{"formula": "Ta2ZrN2", "sg": "P63/mmc, No. 194", "xc": "DFT (PBEsol)", "density [g/cm³]": 12.69, "energy above competing phases [meV/atom]": 79, "states at Fermi level [per eV per atom]": 0.23}
{"formula": "MoW2TaAs4", "sg": "Pmm2, No. 25", "case": "same cell size and shape as TaW2MoP4", "xc": "DFT (PBEsol)", "density of states within about 0.2 eV of the Fermi level [states/eV per atom]": 0.445}
{"formula": "ordered Hf2In0.5Ga0.5C", "sg": "P-3m1, No. 164", "case": "SL with (m, n) = (3, 3)", "xc": "DFT (PBEsol)", "density of states within about 0.4 eV of the Fermi level [states/eV per atom]": 0.295}
{"formula": "NiO2", "case": "two-dimensional structure, bilayer, one layer rotated by 180°, O directly above O", "xc": "PET-OMAD-S+D3(BJ) (machine-learned potential)", "binding energy of the two layers [J/m²]": 0.326}
{"formula": "Pd5AgAu2", "sg": "Cmmm", "xc": "PET-MAD-S 1.6 (machine-learned potential)", "volume [Å³/atom]": 15.9}
{"formula": "ordered In0.5Ga0.25Al0.25P0.75Sb0.25", "sg": "Cm, No. 8", "xc": "r2SCAN+D3(BJ)", "hole mass (harmonic mean over directions) [m_e]": 0.184}
{"formula": "ThBeN2(01-12) surface", "sg": "R-3m, No. 166", "xc": "r2SCAN+rVV10", "surface ionization energy [eV]": 4.07}
{"formula": "FeMn2O5", "sg": "P21/m, No. 11", "xc": "r2SCAN+U", "magnetic moment [μB/atom]": 0.00}
{"formula": "NbHfSrNaO6", "sg": "F-43m, No. 216", "xc": "PBE0@PBE", "calculated smallest direct gap [eV]": 5.109}
{"formula": "SnGa4Sb2Se", "sg": "I-42m, No. 121", "case": "temperature: 600 K", "xc": "r2SCAN+rVV10", "frequency below which heat is carried in 100 nm grains (50%) [cm-1]": 50, "frequency below which heat is carried in 100 nm grains (90%) [cm-1]": 100}
{"formula": "InBiS2", "sg": "C2/m, No. 12", "xc": "r2SCAN+rVV10", "formation energy [eV/atom]": -0.55}
{"formula": "Hg4Cu3Au", "sg": "P4/mmm, No. 123", "case": "same cell size and shape as AuCu3Zn4", "xc": "DFT (r2SCAN)", "lowest optical phonon at the zone centre (negative if imaginary) [cm⁻¹]": 92.78}